Formula, Space group, Method, Remark, Magnetic moment [μB per formula unit]
ThCr2Si2-type TlCo₂Se₂, -, r2SCAN, -, 0.00
L12-ordered Fe₃Pt, -, revTPSS, -, 8.54
β-Na₃PS₄, -, r2SCAN+rVV10, -, 0.00
beta-Ag2Te, P21/c, r2SCAN+rVV10, -, 0.00
CuZn₂Mn₃O₈, "C2/m, monoclinic", r2SCAN, -, 4.00
Zr₂VTe₄, "P1̄, triclinic", PBEsol, -, 0.00
Co₄FePtNi₁₂, "P1̄, triclinic", HSE06, another spin order may be lower, 20.83
ThCuPSe, "P3m1, trigonal", r2SCAN, -, 0.00